{"formula": "Li4Nb3O12Te", "sg": "P1", "xc": "r2SCAN", "compression modulus [GPa]": 117}
{"formula": "Cl6CrCsPu", "sg": "C2", "xc": "r²SCAN+U+rVV10", "E_hull [meV/atom]": 74, "density [g/cm^3]": 3.48, "ΔEf with SOC [eV/atom]": -1.994}
{"formula": "AuNb3", "sg": "Pm-3n", "xc": "PET-OMat-S (machine-learned potential)", "lowest optical phonon frequency at Γ (imaginary shown as negative) [1/cm]": 65.86}
{"formula": "Zr2CrIr2CuAl2", "sg": "P-4m2", "xc": "r2SCAN", "wavelength of the dip in reflectivity [nm]": 460, "reflectivity at the dip wavelength [%]": 45}
{"formula": "ScNiB4", "sg": "Pbam", "xc": "r2SCAN", "product of resistivity and electron mean free path along the least favourable axis [×10⁻¹⁶ Ω m²]": 31.5}
{"formula": "Al9Pd2Y3", "sg": "Immm", "xc": "r2SCAN", "interband part of Im ε(ω) at a photon energy of 3 eV": 16, "interband part of Im ε(ω) at a photon energy of 5 eV": 7.8}
{"formula": "Al9LaRh2", "sg": "P6/mmm", "xc": "r2SCAN", "plasma frequency ωp [eV]": 2.27, "r.m.s. Fermi speed [×10⁵ m/s]": 3.60, "interconnect figure of merit ρλ [×10⁻¹⁶ Ω m²]": 40.2, "minimum plasma frequency [eV]": 2.26, "maximum Drude plasma frequency [eV]": 2.27, "ρλ product along the best axis [×10⁻¹⁶ Ω m²]": 38.6}
{"formula": "MgSr4Te5", "sg": "I4/mmm", "xc": "HSE06", "theoretical VBM–CBM gap [eV]": 2.27}
{"formula": "Na3MgHP2O8", "sg": "P-1", "xc": "r2SCAN", "remark": "has imaginary modes; without LO-TO splitting", "maximum zone-center phonon frequency (no LO-TO splitting) [1/cm]": 1567}
{"formula": "In4LaPd(112) slab", "sg": "Cmcm", "case": "outermost layer In, subsurface Pd", "xc": "r2SCAN", "work function [eV]": 3.98}
{"formula": "CuTi5Zn2", "sg": "I4/mmm", "xc": "r2SCAN", "Ti 3d PDOS at EF (states/eV/Ti atom)": 0.82, "Cu 3d PDOS at EF (states/eV/Cu atom)": 0.13, "Zn 3d PDOS at EF (states/eV/Zn atom)": 0.014}
{"formula": "BaIn2O6Sr2", "sg": "I4/mmm", "xc": "r2SCAN", "atomic volume [Å^3/atom]": 16.5}
{"formula": "Na3Ni5O10", "sg": "P-1", "xc": "r²SCAN+U", "Curie–Weiss θ [K]": -11}
{"formula": "C6H15NO8", "sg": "P21", "case": "holes", "xc": "r²SCAN + spin-orbit coupling", "remark": "The holes are so heavy that they may hop rather than move in bands, which the calculation assumes", "maximum S²σ/τ at 300 K [×10¹⁰ W/(m K² s)]": 6.0, "maximum S²σ/τ at 600 K [×10¹⁰ W/(m K² s)]": 4.9, "maximum S²σ/τ at 900 K [×10¹⁰ W/(m K² s)]": 4.9}
{"formula": "CaMnSbO6", "sg": "P-31c", "xc": "r²SCAN+U", "Ca 3d PDOS at EF (states/eV/Ca atom)": 0.033, "Mn 3d PDOS at EF (states/eV/Mn atom)": 0.46, "Sb 5s PDOS at EF (states/eV/Sb atom)": 0.001, "Sb 5p PDOS at EF (states/eV/Sb atom)": 0.013, "O 2p PDOS at EF (states/eV/O atom)": 0.77}
{"formula": "cubic ZnSe (110) on hexagonal WS2 (0001)", "xc": "r²SCAN+rVV10", "work of separation [J/m2]": 0.232, "minimum interfacial distance [Å]": 3.42, "interfacial dipole [eV]": 0.00670}